Calculated properties

| Formula | Space group | Functional | Remark | Net magnetic moment [μB per formula unit] |
|---|---|---|---|---|
| rhombohedral RuVO<sub>3</sub> | R3c | DFT-PBE | another spin order may be lower | 1.00 |
| cubic NaCs<sub>2</sub>SbF<sub>6</sub> | Fm-3m | DFT (r2SCAN) | - | 0.00 |
| trigonal Mn<sub>3</sub>CdSe<sub>4</sub> | P3m1 | DFT (r2SCAN) | another spin order may be lower | 15.00 |
| orthorhombic MnMoP | Pnma | DFT (r2SCAN) | - | 0.00 |
| triclinic LaFeO<sub>4</sub> | P-1 | r2SCAN+U | - | 0.00 |
| monoclinic AcSe<sub>2</sub> | P2<sub>1</sub>/c | r2SCAN+rVV10 | - | 0.00 |
| tetragonal Y<sub>2</sub>La<sub>3</sub>BaSb<sub>2</sub>Te<sub>4</sub> | P4/mmm | r2SCAN+rVV10 | - | 0.00 |
| trigonal Pt<sub>3</sub>Li<sub>3</sub>H<sub>4</sub> | P-3m1 | DFT (r2SCAN) | - | 0.00 |
| monoclinic Ga<sub>3</sub>Mn<sub>3</sub>Pt<sub>2</sub>PdBa<sub>3</sub> | Cm | DFT-PBEsol | another spin order may be lower | 9.54 |
| KNaCuAs | Pmmn | DFT (r2SCAN) | - | 0.00 |
| rhombohedral LuNaTe<sub>2</sub> | R-3m | hybrid DFT (HSE06) | - | 0.00 |
| trigonal Am<sub>2</sub>TlI<sub>6</sub> | P-31m | r2SCAN+rVV10 | - | 13.00 |
| C14 Mn<sub>2</sub>Ti | - | r2SCAN+D3 | in its own antiferromagnetic order | 0.00 |
| triclinic Sn<sub>2</sub>InCsSe<sub>6</sub> | P1 | HSEsol | - | 0.00 |
| FeCr3O6 | R3 | r2SCAN+U | - | 4.0 |
| hafnium tin carbide MAX phase | - | DFT (r2SCAN) | - | 0.00 |
| tetragonal MoZrHf | I4mm | DFT (r2SCAN) | - | 0.70 |
| Ag3SBr3Cl | C2 | r2SCAN+rVV10 | - | 0.00 |
| NiMn3Te4 | C2/m | DFT-PBE | another spin order may be lower | 3.52 |
| tetragonal In<sub>8</sub>Mg | I4/mmm | DFT (r2SCAN) | - | 0.00 |
| monoclinic FeCaOTe | P2<sub>1</sub>/m | DFT (r2SCAN) | - | 0.00 |
| rhombohedral Cr<sub>3</sub>Fe<sub>2</sub>O<sub>8</sub> | R3m | LDA+U | another spin order may be lower | 8.00 |
| orthorhombic Zn<sub>2</sub>Mg<sub>2</sub>SiN<sub>4</sub> | Cmc2<sub>1</sub> | DFT (r2SCAN) | - | 0.00 |
| monoclinic ZnSrSb<sub>2</sub> | P2<sub>1</sub>/m | r2SCAN+rVV10 | - | 0.00 |